ZrMo2O8 in C2/m, +1.6% uniaxial strain along [001]; DFT-r2SCAN; hole effective mass (harmonic mean over directions): 2.279 m0